Simulation summary

* TmMoO4Cl (space group C2/m, monoclinic), n-type carriers: r²SCAN + SOC Seebeck coefficient at 600 K and a carrier concentration of 1e+18 cm⁻³ -636 μV/K, Seebeck coefficient at 600 K and a carrier concentration of 1e+19 cm⁻³ -439 μV/K, Seebeck coefficient at 600 K and a carrier concentration of 1e+20 cm⁻³ -245 μV/K, Seebeck coefficient at 600 K and a carrier concentration of 1e+21 cm⁻³ -84 μV/K
* ScIrAu2 (space group P4/mmm): DFT-r2SCAN ωp 3.06 eV, rms Fermi velocity ⟨v_F²⟩^(1/2) 6.17 ×10⁵ m/s, λ × ρ0 35.0 ×10⁻¹⁶ Ω m², minimum unscreened plasma frequency 2.64 eV, ωp,max 3.24 eV, product of resistivity and electron mean free path along the most favourable axis 29.5 ×10⁻¹⁶ Ω m²
* C10H8Br4CdN2 (space group P21/c, monoclinic): r²SCAN+rVV10 m*h,a 0.45 m0
* Mg4Pd2Zn3 (space group P-3m1, trigonal): DFT-r2SCAN bare Drude plasma energy 7.18 eV, minimum unscreened ħω_p over polarizations 6.37 eV, first (lowest) plasmon energy 12.07 eV, negative of the ratio of the real to the imaginary part of the permittivity at 633 nm 0.23, solar absorptivity of the opaque material 25 %, visible transmittance T_vis at a film thickness of 10 nm 17 %
* Ni3Zn2Ge (space group P-3m1, trigonal): DFT-r2SCAN Re(ε) at 633 nm -2.5, ε2 at 633 nm 11
* CdSc2InN (space group P4/mmm, tetragonal): DFT (LDA) volume 17.2 Å3/atom
* AgRhF4 (space group C2/c, monoclinic): DFT-r2SCAN stiffness coefficient c11 107 GPa, stiffness coefficient c12 32.6 GPa, stiffness coefficient c13 46.7 GPa, stiffness coefficient c22 40.8 GPa, stiffness coefficient c23 28.8 GPa, stiffness coefficient c33 65.8 GPa
* Na5V2N5 (space group C2/m, monoclinic): r²SCAN + SOC valence-band spin splitting 0.00 meV, valence-band spin-splitting coefficient α 0.00 eV Å, magnitude of the conduction-band spin splitting 0.00 meV, linear spin-splitting coefficient of the conduction band 0.00 eV Å
* CaSnC2O6 (space group R-3, rhombohedral), -1.5% equibiaxial strain in (0001): DFT-HSE06 calculated bandgap energy 4.63 eV
* YCo3Ti2N4 (space group P2/m, monoclinic): DFT-r2SCAN (remark: the magnetic order is undecided) net spin moment 0.57 μB per atom
* LiNiAsO4 (space group Pnma), at 300 K: r²SCAN+U cubic anharmonicity of the forces at classical thermal amplitudes as a percentage of the harmonic term 15, percentage share of four-phonon interactions in the scattering of heat-conducting phonons 8, wave-like tunneling share of κL in percent 10
* Ba2CaF6 (space group Immm, orthorhombic): SevenNet-0 (machine-learned potential) lowest zone-center optical phonon frequency (negative if imaginary) 69.91 cm^-1